Simulation summary

TiRh5Ga4 (space group P4/mmm, tetragonal) / DFT (r2SCAN) / bulk modulus: 211 GPa
YTiGe (space group I4/mmm, tetragonal), (001) facet / r2SCAN+rVV10 / surface energy: 0.97 J/m2
Ca2HfPt7As3 (space group I-4m2, tetragonal) / DFT (r2SCAN) / electrons per atom (filled shells, Hf 5d): 2.9 / band centre from the Fermi level (filled shells, Hf 5d): -4.19 eV / electrons per atom (filled shells, Pt 5d): 9.0 / band centre from the Fermi level (filled shells, Pt 5d): -3.89 eV / electrons per atom (filled shells, As 4s): 1.7 / band centre from the Fermi level (filled shells, As 4s): -12.28 eV
CaZrSi2O7 (space group C2, monoclinic), hole trapped by its own lattice distortion / DFT (r2SCAN) / trapping energy: 0.98 eV / level above valence band: 2.41 eV / distortion energy: 1.43 eV / hopping barrier: 0.43 eV
AlTiN2 (space group R-3m, rhombohedral) / DFT (LDA) / shear modulus: 215 GPa / Young's modulus: 519 GPa; vs lab value: Ti0.5Al0.5N (alloy): Young's modulus 450 GPa (film, sputtered coating, approximate value, residual stress -1.5 GPa)
V2WO8 (space group Cm, monoclinic), N(O) center, site 2a at 0.9 0 0.11 / r2SCAN with HSE06 band edges / zero phonon line (hole capture at charge -1): 1.74 eV / relaxation energy (hole capture at charge -1): 0.87 eV / mean phonon energy (hole capture at charge -1): 61 meV / lower bound on the Huang Rhys factor (hole capture at charge -1): 14.3 / classical barrier to nonradiative capture (hole capture at charge -1): 0.22 eV / emission peak if radiative (hole capture at charge -1): 0.87 eV
Co3RuSb8 (space group P2/m, monoclinic) / DFT (r2SCAN) / colour CIELAB (L*): 78 / colour CIELAB (a*): -2 / colour CIELAB (b*): -2 / colour CIELAB (C*): 3
GeSi2As3 (space group C2/m), Ge vacancy / r2SCAN+rVV10 with HSE06 band edges (remark: further charges may be stable) / unpaired electrons (charge 0): 0.00 / unpaired electrons (charge -1): 1 / unpaired electrons (charge -2): 0.00
CoPdTeO6 (space group P-31c, trigonal) / r2SCAN+U / electron density of states mass: 7.9 m_e / effective density of conduction states at 300 K: 5.5e+20 per cm³ / distance to the next conduction band of its spin: 0.06 eV / hole mass: 3.2 m_e / hole density of states mass: 7.9 m_e / effective density of valence states at 300 K: 5.6e+20 per cm³
Th2O(PO4)2 (space group Cmce, orthorhombic), Cl(O) center, site 4a at 0 0 0 / r2SCAN with HSE06 band edges / transition level above valence band (+1/0): 5.25 eV / transition level below conduction band (+1/0): 1.70 eV / transition level above valence band (0/-1): 6.34 eV / transition level below conduction band (0/-1): 0.61 eV
Al9Si2O16(BO3) (space group Cm) / r2SCAN0 / computed band gap: 8.08 eV
phosphorene on PbFI / r2SCAN+rVV10 with HSE06 band edges / electron barrier from the lower sheet into the upper: 0.367 eV
TmPaSe4 (space group C2/m, monoclinic) / r2SCAN+rVV10 / hole mass (at 7° from the normal to the ab plane): 0.41 m_e / hole mass (along b): 0.67 m_e / hole mass (at 7° from a): 2.2 m_e
Pd2PtZn3 (space group P4/mmm, tetragonal) / DFT (r2SCAN) / nearest neighbours (Pd–Zn): 2.63 Å / nearest neighbours (Pt–Zn): 2.66 Å
Rb3K3Hg3TeSe2 (space group Imm2, orthorhombic) / DFT (PBEsol) (remark: doubtful) / hole mass (harmonic mean over directions): 0.620 m_e
K4NpO5 (space group P-1, triclinic) / r2SCAN+U / electrons per atom (filled shells, K 3p): 6.0 / band centre from the valence band top (filled shells, K 3p): -12.30 eV / electrons per atom (filled shells, Np 6d): 1.7 / band centre from the valence band top (filled shells, Np 6d): -2.55 eV / electrons per atom (filled shells, Np 5f): 3.5 / band centre from the valence band top (filled shells, Np 5f): -1.07 eV